DFT results

PBEsol+DMFT run on Mo [Im-3m, cubic] finished: electronic heat capacity coefficient = 1.524 mJ/(mol K²); vs experiment: Sommerfeld coefficient 1.83 mJ/(mol K²) (natural isotopic composition)
PBEsol+DMFT run on Ta2Nb2V2AsP5 [Cm, monoclinic] finished: electronic heat capacity coefficient = 3.26 mJ/(mol K²)
PBEsol+DMFT run on LaRhBN [P4/nmm, tetragonal], (0 0 1)-oriented surface, 7.5-Å-thick slab finished: electronic heat capacity coefficient = 2.600 mJ/(mol K²)
PBEsol+DMFT run on ZnCu2Al2Se6 [P1, triclinic] finished: electronic heat capacity coefficient = 15.28 mJ/(mol K²)
PBEsol+DMFT run on ZrTaMo4 [Cmmm] finished: electronic heat capacity coefficient = 7.812 mJ/(mol K²)
PBEsol+DMFT run on Ta5Mo2 [R-3m], (0001) surface, 6.5 Å film finished: electronic heat capacity coefficient = 30.926 mJ/(mol K²)
PBEsol+DMFT run on CoIr3 [P4/mmm, tetragonal] finished: electronic heat capacity coefficient = 16.444 mJ/(mol K²)
PBEsol+DMFT run on MnCoNi2Al4 [P4/mmm, tetragonal] finished: electronic heat capacity coefficient = 18.312 mJ/(mol K²)